With HSE06 hybrid DFT, we obtain for Cs3RbSi4 in Cc a calculated band gap Eg of 1.99 eV.

With SevenNet-0 (machine-learned potential), we obtain for Sc2BGe2 in I4/mmm (remark: doubtful: it relaxed to a cell whose proportions differ from the given one's by over 8%) a cell volume per atom of 22.0 A^3/atom.

Calculations on BiV2O6 in C2/m (double counting: following, kelvin: 600) with PBEsol+DMFT at 600 K, paramagnetic yield a gap in the paramagnetic DMFT spectral function of 0.0 eV, a DMFT mass enhancement of 1.8, a DMFT Sommerfeld coefficient per mole of formula units of 22.6 mJ/(mol K²), a maximum persistent local magnetic moment along one axis in the paramagnetic state (DMFT) of 0.4 μ_B and a largest equal-time local moment along one axis in DMFT of 1.50 μ_B.

Calculations on Lu2SiCl2 in R-3m with r²SCAN+D4 yield a formation energy of -1.75 eV per atom.